With DFT-HSE06, we obtain for Ga2InBP4 (space group R3m) a calculated VBM–CBM gap of 0.9 eV.
Calculations on HfRh4Zn2Ga intermetallic (space group P4/mmm) with DFT-r2SCAN yield a bulk modulus of 203 GPa.